Calculated properties

Ti-Co-Ga compound TiCo6Ga5 [Cmmm]; DFT (r2SCAN); ρλ figure of merit along the worst transport axis 50.8 ×10⁻¹⁶ Ω m²
zinc-blende HgSe; r2SCAN+rVV10; calculated density 8.00 g/cc; E_hull (compound itself excluded from the hull) 24 meV/atom; atomisation energy per atom 1.93 eV/atom; density of states at the Fermi level 0.01 per eV per atom [experiment: density = 8.245 g/cm³ (298 K), cohesive energy = 80 kcal/mol]